- La$_2$Ru$_4$Ge$_3$P in P4mm: r²SCAN absorptive part of the interband relative permittivity at 3 eV 13, absorptive part of the interband relative permittivity at 5 eV 9.7
- Sc$_4$Ir$_2$Au in R$\bar{3}$m: r²SCAN absorptive part of the interband relative permittivity at 0.5 eV 33, absorptive part of the interband relative permittivity at 0.75 eV 23, absorptive part of the interband relative permittivity at 1 eV 28, absorptive part of the interband relative permittivity at 1.25 eV 22, absorptive part of the interband relative permittivity at 1.5 eV 22, absorptive part of the interband relative permittivity at 2 eV 18
- GeTaS$_3$ in Pnma: r2SCAN+rVV10 absorptive part of the interband relative permittivity at 3 eV 4.1, absorptive part of the interband relative permittivity at 5 eV 5.9
- NiPd$_2$Sb$_6$ in P$\bar{3}$1m: r²SCAN absorptive part of the interband relative permittivity at 0.5 eV 89, absorptive part of the interband relative permittivity at 0.75 eV 56, absorptive part of the interband relative permittivity at 1 eV 49, absorptive part of the interband relative permittivity at 1.25 eV 46, absorptive part of the interband relative permittivity at 1.5 eV 42, absorptive part of the interband relative permittivity at 2 eV 25
- Zr$_5$Ag in P4/mmm: r²SCAN absorptive part of the interband relative permittivity at 0.5 eV 96, absorptive part of the interband relative permittivity at 0.75 eV 59, absorptive part of the interband relative permittivity at 1 eV 47, absorptive part of the interband relative permittivity at 1.25 eV 35, absorptive part of the interband relative permittivity at 1.5 eV 30, absorptive part of the interband relative permittivity at 2 eV 21
- W$_3$RuIr$_2$ in P4/mmm: r²SCAN absorptive part of the interband relative permittivity at 0.5 eV 60, absorptive part of the interband relative permittivity at 0.75 eV 24, absorptive part of the interband relative permittivity at 1 eV 20, absorptive part of the interband relative permittivity at 1.25 eV 26, absorptive part of the interband relative permittivity at 1.5 eV 33, absorptive part of the interband relative permittivity at 2 eV 26
- La$_3$Pt$_4$Al$_4$ in Immm: r²SCAN absorptive part of the interband relative permittivity at 3 eV 14, absorptive part of the interband relative permittivity at 5 eV 6.8
- Ba2Sn2Bi in Cmmm: r2SCAN+rVV10 absorptive part of the interband relative permittivity at 3 eV 13, absorptive part of the interband relative permittivity at 5 eV 5.9
- Sc$_3$Rh in Immm: r²SCAN absorptive part of the interband relative permittivity at 0.5 eV 43, absorptive part of the interband relative permittivity at 0.75 eV 34, absorptive part of the interband relative permittivity at 1 eV 25, absorptive part of the interband relative permittivity at 1.25 eV 23, absorptive part of the interband relative permittivity at 1.5 eV 19, absorptive part of the interband relative permittivity at 2 eV 16
- CuAu$_5$Ga$_2$ in Pbam: r²SCAN absorptive part of the interband relative permittivity at 0.5 eV 131, absorptive part of the interband relative permittivity at 0.75 eV 67, absorptive part of the interband relative permittivity at 1 eV 38, absorptive part of the interband relative permittivity at 1.25 eV 30, absorptive part of the interband relative permittivity at 1.5 eV 26, absorptive part of the interband relative permittivity at 2 eV 19
- ZrNb$_2$Sb in Cmcm: r²SCAN absorptive part of the interband relative permittivity at 0.5 eV 67, absorptive part of the interband relative permittivity at 0.75 eV 53, absorptive part of the interband relative permittivity at 1 eV 39, absorptive part of the interband relative permittivity at 1.25 eV 36, absorptive part of the interband relative permittivity at 1.5 eV 28, absorptive part of the interband relative permittivity at 2 eV 20
- Sc$_3$Pd$_4$Al in I4/mmm: r²SCAN absorptive part of the interband relative permittivity at 0.5 eV 115, absorptive part of the interband relative permittivity at 0.75 eV 42, absorptive part of the interband relative permittivity at 1 eV 20, absorptive part of the interband relative permittivity at 1.25 eV 14, absorptive part of the interband relative permittivity at 1.5 eV 7.3, absorptive part of the interband relative permittivity at 2 eV 4.2
- Li$_6$Mg$_3$Tl in P2$_1$/m: r²SCAN absorptive part of the interband relative permittivity at 0.5 eV 92, absorptive part of the interband relative permittivity at 0.75 eV 45, absorptive part of the interband relative permittivity at 1 eV 26, absorptive part of the interband relative permittivity at 1.25 eV 19, absorptive part of the interband relative permittivity at 1.5 eV 17, absorptive part of the interband relative permittivity at 2 eV 13
- Mg$_2$IrZn in Pmmn: r²SCAN absorptive part of the interband relative permittivity at 3 eV 11, absorptive part of the interband relative permittivity at 5 eV 5.2
- Y8GaGe3Se4 in R-3m: r2SCAN+rVV10 absorptive part of the interband relative permittivity at 0.5 eV 39, absorptive part of the interband relative permittivity at 0.75 eV 18, absorptive part of the interband relative permittivity at 1 eV 14, absorptive part of the interband relative permittivity at 1.25 eV 13, absorptive part of the interband relative permittivity at 1.5 eV 12, absorptive part of the interband relative permittivity at 2 eV 8.7
- La6Mg4Pd13 in Im-3m: r²SCAN absorptive part of the interband relative permittivity at 3 eV 12, absorptive part of the interband relative permittivity at 5 eV 7.1
- CaRu$_2$C$_2$ in I4/mmm: r²SCAN absorptive part of the interband relative permittivity at 3 eV 10, absorptive part of the interband relative permittivity at 5 eV 6.2
- Ca$_2$Ni$_{12}$P$_7$ in P$\bar{6}$: r²SCAN absorptive part of the interband relative permittivity at 0.5 eV 73, absorptive part of the interband relative permittivity at 0.75 eV 47, absorptive part of the interband relative permittivity at 1 eV 39, absorptive part of the interband relative permittivity at 1.25 eV 28, absorptive part of the interband relative permittivity at 1.5 eV 19, absorptive part of the interband relative permittivity at 2 eV 16
- Pb2MgReO6 in Fm-3m: r²SCAN absorptive part of the interband relative permittivity at 0.5 eV 0.41, absorptive part of the interband relative permittivity at 0.75 eV 0.00, absorptive part of the interband relative permittivity at 1 eV 0.00, absorptive part of the interband relative permittivity at 1.25 eV 0.00, absorptive part of the interband relative permittivity at 1.5 eV 0.00, absorptive part of the interband relative permittivity at 2 eV 0.04
- Ti3Ta3Sb2 in R32: r²SCAN absorptive part of the interband relative permittivity at 3 eV 16, absorptive part of the interband relative permittivity at 5 eV 9.7
- ZrAgZn in P6$_3$/mmc: r²SCAN absorptive part of the interband relative permittivity at 3 eV 8.5, absorptive part of the interband relative permittivity at 5 eV 7.2
- Ag6ZnAl in P-6m2: r²SCAN absorptive part of the interband relative permittivity at 0.5 eV 82, absorptive part of the interband relative permittivity at 0.75 eV 54, absorptive part of the interband relative permittivity at 1 eV 42, absorptive part of the interband relative permittivity at 1.25 eV 18, absorptive part of the interband relative permittivity at 1.5 eV 9.8, absorptive part of the interband relative permittivity at 2 eV 5.0
- Ce$_3$Ru$_4$Al$_{12}$ in P6$_3$/mmc: r²SCAN absorptive part of the interband relative permittivity at 0.5 eV 46, absorptive part of the interband relative permittivity at 0.75 eV 35, absorptive part of the interband relative permittivity at 1 eV 34, absorptive part of the interband relative permittivity at 1.25 eV 30, absorptive part of the interband relative permittivity at 1.5 eV 27, absorptive part of the interband relative permittivity at 2 eV 20
- VIr2Pt in Ama2: r²SCAN absorptive part of the interband relative permittivity at 3 eV 30, absorptive part of the interband relative permittivity at 5 eV 8.9